First-principles data

Calculations on BiVCl₆ (R3̄) with r2SCAN yield a volume of the unit cell (hexagonal axes, Z = 3) of 601.4 Å³.
With r2SCAN, we obtain for SrIrSbO₆ (P3̄1c) a volume of the unit cell of 258.1 Å³ and a number of formula units Z of 2.